GGA-PBEsol gives PtAuAl4 (space group P4/mmm) a cell volume of 105.6 Å³ and a number of formula units Z of 1.
GGA-PBEsol gives Fr2NaAlCl6 (space group Fm-3m) a cell volume (Z = 4) of 1092 Å³.